At the r²SCAN+rVV10 level, cubic SrVO3 (Pm-3m) (remark: the magnetic order is undecided) shows a maximum local moment m_max of 0.82 μB, a net magnetization of 0.21 T, an unsigned degree of spin polarisation at E_F of 98 % and an E(lowest non-FM order) − E(FM) of 2 meV per magnetic atom.
At the r2SCAN meta-GGA level, HfMn3Co4 (Im-3m) shows a maximum local moment m_max of 3.28 μB, a net magnetization of 1.55 T, an unsigned degree of spin polarisation at E_F of 71 % and an E(lowest non-FM order) − E(FM) of 96 meV per magnetic atom.
According to r2SCAN meta-GGA, trigonal Na6Sr18MgRu5O36 (P-3) (remark: the magnetic order is undecided) has a maximum local moment m_max of 1.47 μB, a net magnetization of 0.15 T and an unsigned degree of spin polarisation at E_F of 100 %.
According to r2SCAN meta-GGA, tetragonal MnPd12Bi3 (P4/mmm) (remark: the magnetic order is undecided) has a maximum local moment m_max of 4.28 μB, a net magnetization of 0.00 T, an unsigned degree of spin polarisation at E_F of 0.00 % and an E(lowest non-FM order) − E(FM) of -1 meV per magnetic atom.
At the r2SCAN meta-GGA level, orthorhombic Mn2FeAl8 (Cmcm) shows a maximum local moment m_max of 2.27 μB, a net magnetization of 0.17 T and an unsigned degree of spin polarisation at E_F of 46 %.
According to r2SCAN meta-GGA, tetragonal TaFe2B2 (I4/mmm) (remark: the magnetic order is undecided) has a maximum local moment m_max of 2.16 μB, a net magnetization of 1.00 T, an unsigned degree of spin polarisation at E_F of 13 % and an E(lowest non-FM order) − E(FM) of 1 meV per magnetic atom.
According to r²SCAN+U, triclinic Cd4Zn7CoMo12O48 (P1) (remark: the magnetic order is undecided) has a maximum local moment m_max of 2.50 μB, a net magnetization of 0.01 T and an E(lowest non-FM order) − E(FM) of 0.0 meV per magnetic atom.
According to r²SCAN+U, orthorhombic Ca3V2O7 (Cmc2_1) has a maximum local moment m_max of 0.77 μB.
According to HSE06 hybrid DFT, orthorhombic Ti8Sn15MoO48 (Cmm2) (remark: the magnetic order is undecided) has a maximum local moment m_max of 1.08 μB and a net magnetization of 0.03 T.
At the r2SCAN meta-GGA level, tetragonal ScFe4Ga4Al4 (I4/mmm) shows a maximum local moment m_max of 2.07 μB, a net magnetization of 0.46 T, an unsigned degree of spin polarisation at E_F of 31 % and an E(lowest non-FM order) − E(FM) of 30 meV per magnetic atom.
At the r²SCAN+rVV10 level, Ni2MoSe5 (P2/c) shows a maximum local moment m_max of 0.51 μB, a net magnetization of 0.02 T and an unsigned degree of spin polarisation at E_F of 14 %.
At the r2SCAN meta-GGA level, ErMnNi4 (F-43m) (remark: 4f moments left out) shows a maximum local moment m_max of 4.11 μB, a net magnetization of 0.82 T, an unsigned degree of spin polarisation at E_F of 72 % and an E(lowest non-FM order) − E(FM) of 90 meV per magnetic atom.
At the r2SCAN meta-GGA level, rhombohedral YMnZr2N4 (R3m) shows a maximum local moment m_max of 3.60 μB, a net magnetization of 0.00 T, an unsigned degree of spin polarisation at E_F of 0.00 % and an E(lowest non-FM order) − E(FM) of -253 meV per magnetic atom.
At the r²SCAN+U level, Ni2Ga2O5 (P4/mmm) (remark: the magnetic order is undecided) shows a maximum local moment m_max of 1.21 μB, a net magnetization of 0.00 T, an unsigned degree of spin polarisation at E_F of 0.00 % and an E(lowest non-FM order) − E(FM) of -1 meV per magnetic atom.
According to r2SCAN meta-GGA, monoclinic PrGd7Mo12O48 (Cm) (remark: 4f moments left out; the magnetic order is undecided) has a maximum local moment m_max of 6.86 μB, a net magnetization of 0.07 T and an E(lowest non-FM order) − E(FM) of 0.0 meV per magnetic atom.
According to r²SCAN+U+rVV10, trigonal MoSeF7 (P-3m1) (remark: the magnetic order is undecided) has a maximum local moment m_max of 0.11 μB, a net magnetization of 0.01 T and an unsigned degree of spin polarisation at E_F of 60 %.